At the r2SCAN level, Al₄GaN₂As₃ (space group R3m) (+0.75% biaxial strain in the (0001) plane) shows a lowest optical-branch frequency at the BZ center (negative for an imaginary mode) of 52.25 1/cm.
At the PBEsol level, AlGa₂InAs₄ (space group Amm2) (-3% uniaxial strain along [100], other dimensions held) shows a lowest optical-branch frequency at the BZ center (negative for an imaginary mode) of 38.38 1/cm.
At the r2SCAN level, YCdCsF₆ (space group P312) (on the lattice of RbCdYF6) shows a lowest optical-branch frequency at the BZ center (negative for an imaginary mode) of 26.12 1/cm, an average high-frequency dielectric constant of 2.078, a mean long-wavelength refractive index of 1.442 and an extraordinary minus ordinary refractive index of -0.044.
At the r2SCAN level, ZnO (space group P6₃mc) (-1% biaxial strain in the (11-20) plane) shows a lowest optical-branch frequency at the BZ center (negative for an imaginary mode) of 29.71 1/cm.
According to PET-OMat-S (machine-learned potential), InLuSe₂ (space group R3m) has a lowest optical-branch frequency at the BZ center (negative for an imaginary mode) of 39.96 1/cm.
According to PBEsol, Zn₂Cd₃S₄Se (space group R3m) (-0.5% uniaxial strain along [11-20]) has a lowest optical-branch frequency at the BZ center (negative for an imaginary mode) of 26.51 1/cm.
At the r2SCAN level, IrSrLiH₆ (space group F4̄3m) shows a lowest optical-branch frequency at the BZ center (negative for an imaginary mode) of 89.42 1/cm, an average high-frequency dielectric constant of 3.649, a mean long-wavelength refractive index of 1.910 and an extraordinary minus ordinary refractive index of 0.000.
At the r2SCAN+D3(BJ) level, TiZrSe₄ (space group P2/m) shows a lowest optical-branch frequency at the BZ center (negative for an imaginary mode) of -30.99 1/cm.
At the PET-OMAD-S (machine-learned potential) level, In₄AsSb₃ (space group R3m) shows a lowest optical-branch frequency at the BZ center (negative for an imaginary mode) of 28.83 1/cm.
At the r2SCAN level, La3LuO6 (space group P3m1) (+3.6% uniaxial strain along [0001], other dimensions held) shows a lowest optical-branch frequency at the BZ center (negative for an imaginary mode) of 48.47 1/cm, an average high-frequency dielectric constant of 4.359, a mean long-wavelength refractive index of 2.088 and an extraordinary minus ordinary refractive index of -0.049.
According to PET-MAD-S 1.6 (machine-learned potential), In₂Pt₃Sr (space group P6/mmm) (on the lattice of SrPt3Al2) has a lowest optical-branch frequency at the BZ center (negative for an imaginary mode) of 38.61 1/cm.
According to PET-OMat-S (machine-learned potential), Fe2NiPd (space group Cmmm) has a lowest optical-branch frequency at the BZ center (negative for an imaginary mode) of 113.3 1/cm.
According to PET-MAD-S 1.6 (machine-learned potential), V₅Nb (space group P3̄m1) has a lowest optical-branch frequency at the BZ center (negative for an imaginary mode) of 148.2 1/cm.
At the vdW-DF3-opt2 level, epsilon-InSe (+1.5% uniaxial strain along [11-20]) shows a lowest optical-branch frequency at the BZ center (negative for an imaginary mode) of 17.78 1/cm.
At the PBEsol level, AlIn₃As₂Sb₂ (space group Pmm2) (+2% uniaxial strain along [010]) shows a lowest optical-branch frequency at the BZ center (negative for an imaginary mode) of 35.27 1/cm.
According to vdW-DF3-opt2, α-CO (space group P213) (at 0.5 GPa) has a lowest optical-branch frequency at the BZ center (negative for an imaginary mode) of 45.05 1/cm.
According to MACE-MPA-0 (machine-learned potential), WNa₂O₄ (space group I4̄2m) has a lowest optical-branch frequency at the BZ center (negative for an imaginary mode) of 124.8 1/cm.
At the r2SCAN level, BiMg₂Ca₄AsSb₂ (space group Pm) shows a lowest optical-branch frequency at the BZ center (negative for an imaginary mode) of 60.06 1/cm.
According to r2SCAN, PtGe₂ (space group Pnnm) has a lowest optical-branch frequency at the BZ center (negative for an imaginary mode) of 80.62 1/cm.
At the PBEsol level, TeO₃ (space group P6₃22) shows a lowest optical-branch frequency at the BZ center (negative for an imaginary mode) of 185.9 1/cm, a lattice thermal conductivity (κxx + κyy + κzz)/3 at room temperature of 33.62 W m⁻¹ K⁻¹, an in-plane (⊥ c) lattice thermal conductivity at room temperature of 23.75 W m⁻¹ K⁻¹, a κL along the c axis at room temperature of 53.35 W m⁻¹ K⁻¹ and an average κL at room temperature (isotopically pure) of 34.82 W m⁻¹ K⁻¹.
According to PBEsol, cubic BAs (+1.6% uniaxial strain along [110], other dimensions held) has a lowest optical-branch frequency at the BZ center (negative for an imaginary mode) of 671.5 1/cm.
At the PBEsol+D3 level, LiNaSO4 (space group I-4) shows a lowest optical-branch frequency at the BZ center (negative for an imaginary mode) of 83.08 1/cm.
At the PET-OMat-S (machine-learned potential) level, hcp Co (space group P63/mmc) (+1% uniaxial strain along [1-100]) shows a lowest optical-branch frequency at the BZ center (negative for an imaginary mode) of 151.8 1/cm.
According to r2SCAN+D4, Mg₂SrTeO₆ (space group R3̄) (at 7.5 GPa) has a lowest optical-branch frequency at the BZ center (negative for an imaginary mode) of 102.4 1/cm, an average high-frequency dielectric constant of 3.168, a mean long-wavelength refractive index of 1.780 and an extraordinary minus ordinary refractive index of 0.039.